Simulation summary

[r²SCAN] In6NP5 (P3m1): computed gap between filled and empty levels = 0.000 eV
[DD-RSH-CAM] HfTi3Si2C6 (P3m1), Ta substituting for Hf, 1 in 4: computed gap between filled and empty levels = 0.000 eV, net spin moment of the cell = 1 μB, largest spin moment on one atom = 0.084 μB
[HSEsol] Al2Nb3C (P4_132), substitutional manganese impurity at the niobium site, 1 in 12 (remark: doubtful: the moment doesn't fit the electron count, so bands are partly filled on this k-mesh): computed gap between filled and empty levels = 0.000 eV, net spin moment of the cell = 3 μB, largest spin moment on one atom = 3.691 μB
[DFT-LDA] AlCr4CuSe8 (F-43m): computed gap between filled and empty levels = 0.000 eV
[DD-r2SCANH] BaV2O6 (barium metavanadate) (C2/m), neutral oxygen vacancy (site 3 of 3), 27-atom cell: computed gap between filled and empty levels = 2.829 eV, net spin moment of the cell = 2 μB, largest spin moment on one atom = 1.241 μB
[DFT-LDA] stannite SnHgCu2Se4 (I-42m), substitutional vanadium impurity at the tin site, 1 in 5: computed gap between filled and empty levels = 0.000 eV
[mBEEF] ZrLi2Rb2Te4 (C2), neutral zirconium antisite on the lithium site (site 2 of 2), 36-atom cell: computed gap between filled and empty levels = 0.689 eV
[r2SCAN+D3(BJ)-ATM] InAl4P4Sb (R3m), neutral P vacancy (site 1 of 4), 40-atom cell: computed gap between filled and empty levels = 0.000 eV
[HISS] ordered Mg0.4Cd0.2Zn0.4O (I-4m2), substitutional gold impurity at the magnesium site, 1 in 10: computed gap between filled and empty levels = 1.425 eV, net spin moment of the cell = 1 μB, largest spin moment on one atom = 0.336 μB
[r2SCAN+D3(BJ)] Al2TiBr8 (C2/c), substitutional silicon impurity at the aluminum site, 1 in 8: computed gap between filled and empty levels = 0.278 eV
[GGA-PBEsol] Al4In2As3Sb3 (P1), substitutional sulfur impurity at the arsenic site (next to 3 Al and 1 In), 1 in 6: computed gap between filled and empty levels = 0.000 eV
[DD-RSH-CAM] La2SiO5 (P21/c), Ca substituting for La (8-fold site), 1 in 8: computed gap between filled and empty levels = 4.442 eV, net spin moment of the cell = 1 μB, largest spin moment on one atom = 0.903 μB